Computed values

With DFT-r2SCAN, we obtain for WGa (space group I4/mmm) a cell volume V of 2673 Å³ and a number of atoms in the cell of 144.
Calculations on ZrTiO4 (space group P-4m2) with TPSS yield a cell volume V of 63.69 Å³ and a number of atoms in the cell of 6.